Calculated properties

Within GGA-PBEsol, AgPSr (space group P6_3/mmc, No. 194) is found to have a unit cell volume (6 atoms) of 135.0 Å³ and a volume per atom of 22.50 Å³. CaLa2Mg3Pt4 (space group C222, No. 21) was studied in SevenNet-l3i5 (machine-learned potential), where its unit cell volume (20 atoms) equals 447.1 Å³ and its volume per atom equals 22.35 Å³. delafossite CuGaO2 (space group R-3m) was studied in vdW-DF-cx, where its cell volume (hexagonal axes, Z = 3) equals 132.2 Å³ and its volume per atom equals 11.02 Å³. Within GGA-PBEsol, thortveitite-type cadmium pyrovanadate is found to have a unit cell volume (22 atoms) of 309.0 Å³ and a volume per atom of 14.05 Å³. MnMoRu2Ta2 (space group I4mm, No. 107) was studied in MACE-MPA-0 (machine-learned potential), where its unit cell volume equals 361.9 Å³ and its number of atoms in the cell equals 24. CuGa2Ti6 (space group P-62m, No. 189) was studied in GGA-PBEsol, where its unit-cell volume (9 atoms) equals 141.3 Å³. Within PET-OMAD-S+D3(BJ) (machine-learned potential), 2H-tungsten(IV) sulfide (space group P6_3/mmc, No. 194) is found to have a volume of the conventional unit cell of 99.20 Å³, a number of formula units Z of 2 and a volume per atom of 16.53 Å³. Within GGA-PBEsol, Cd4S3Se (space group Amm2, No. 38) is found to have a volume of the conventional unit cell (16 atoms) of 429.6 Å³ and a volume per atom of 26.85 Å³. Al2AsP (space group P1, No. 1) was studied in GFN1-xTB (tight binding), where its unit cell volume equals 343.1 Å³ and its number of formula units Z equals 4. Al4AsSb3 (space group P-43m, No. 215) was studied in PET-OMat-S (machine-learned potential), where its unit cell volume equals 227.7 Å³ and its number of formula units Z equals 1. Within BEEF-vdW, SrO2 (strontium dioxide) (space group Immm, No. 71) is found to have a unit-cell volume (Z = 2) of 96.18 Å³ and a volume per atom of 16.03 Å³. NaO6Ti2V (space group Cmcm, No. 63) was studied in r2SCAN+rVV10, where its conventional cell volume equals 478.4 Å³ and its number of formula units Z equals 4.